FeCaSb2 (#129) was studied in PET-OMat-S (machine-learned potential), where its unit-cell volume (Z = 2) equals 189.4 Å³ and its volume per atom equals 23.68 Å³. ordered RbLiSe0.5Te0.5 (#99) was studied in hybrid DFT (HSE06), where its cell volume (6 atoms) equals 177.1 Å³. Within PET-OMAD-S+D3(BJ) (machine-learned potential), MoWSe4 (P-6m2) is found to have a conventional cell volume (6 atoms) of 112.5 Å³. Within r2SCAN+rVV10, ordered Bi2Te0.5S2.5 (#12) is found to have a unit cell volume (20 atoms) of 591.8 Å³ and a volume per atom of 29.59 Å³.